First-principles data

1. Lu7YO12 (lutetium yttrium oxide) in I2_12_12_1, No. 24: DFT-r2SCAN electron polaron coupling constant α 1.70, electron polaron binding energy E_p 122 meV, electron effective mass including polaronic renormalisation 0.63 m0, dimensionless Fröhlich hole–phonon coupling constant 4.52, stabilisation energy of the hole polaron 339 meV, polaron effective mass m_p* (holes) 11 m0
2. Bi7Ta3O18 (bismuth tantalum oxide) in P1, No. 1: DFT-r2SCAN electron polaron coupling constant α 2.44, electron polaron binding energy E_p 154 meV, electron effective mass including polaronic renormalisation 1.5 m0, average LO phonon energy 61 meV